DFT (PBE) predicts that Pt3Fe [C2/m] (remark: other calculations of this phase find no net moment) has a total magnetic moment per formula unit of 3.87 μB.
r2SCAN meta-GGA predicts that Ca₂PbO₄ (dicalcium lead tetraoxide) [Pbam] has a total magnetic moment per formula unit of 0.00 μB.
r2SCAN+rVV10 gives Ga₄Ge₄La₃ [P2/m] a total magnetic moment per formula unit of 0.00 μB.
r2SCAN meta-GGA predicts that PrTh3 [Pm-3m] (remark: 4f moments left out) has a total magnetic moment per formula unit of 0.00 μB.
DFT (PBEsol) predicts that CaY2Te3 [Immm] has a total magnetic moment per formula unit of 0.00 μB.
r2SCAN meta-GGA gives O₂₅VW₈ [P2] (remark: the magnetic order is undecided) a total magnetic moment per formula unit of 1.40 μB.
DFT (PBE) predicts that RhP₃ (rhodium triphosphide) [Im-3] has a total magnetic moment per formula unit of 0.00 μB.
r2SCAN+rVV10 gives BiRb₃Se₃ [R3m] a total magnetic moment per formula unit of 0.00 μB.